Computed values

| formula | space group | case | functional | remark | ω_max(Γ) [cm⁻¹] |
|---|---|---|---|---|---|
| InCuAu2 | I4/mmm | - | r2SCAN | without LO-TO splitting | 156 |
| Hf2ZrNi4As4 | Pm | - | r2SCAN | without LO-TO splitting | 287 |
| AuLiAs2 | C2/m | - | SevenNet-0 (machine-learned potential) | without LO-TO splitting | 301 |
| CdRb2F2I2 | I4/mmm | -1.5% biaxial strain in the (001) plane | r2SCAN | without LO-TO splitting | 228 |
| CdPb2O2Cl2 | C2/m | - | r2SCAN+rVV10 | without LO-TO splitting | 478 |
| BaCr2(P2O7)2 | P-1 | - | r2SCAN+U | without LO-TO splitting | 1233 |
| AuAgSe | P21 | - | r2SCAN+rVV10 | without LO-TO splitting | 224 |
| Cr2CaSrO8 | I-4m2 | - | PET-MAD-S 1.6 (machine-learned potential) | without LO-TO splitting | 917 |